Calculated properties

PBEsol+D3(BJ) predicts that GeSiBi2Cl2 (Pmm2) has a calculated bandgap energy of 0.00 eV.
HSE06 gives Zr2O3Te (P4/nmm, No. 129) a calculated bandgap energy of 1.47 eV.
r²SCAN predicts that TiBeB (Imma, No. 74) has a calculated bandgap energy of 0.00 eV.
an optimally tuned hybrid with spin-orbit coupling predicts that MgAlSbTe (Pmn21, No. 31) has a calculated bandgap energy of 2.48 eV.
r²SCAN predicts that gamma-TiAl (ε_biax = -3% in the (001) plane) has a calculated bandgap energy of 0.00 eV. In the lab, unstrained TiAl (phase not stated) shows a band gap of 0 eV (metallic, no gap).
HSE06 predicts that Li2SrSiS4 (I-42m) has a calculated bandgap energy of 3.78 eV. Measurements on it find a band gap of 3.94 eV (tetragonal).
HSE06 predicts that HfSb2S5 (C2/m, No. 12) has a calculated bandgap energy of 2.21 eV.
HSE06 gives CsNiCrI6 (F-43m) a calculated bandgap energy of 0.00 eV.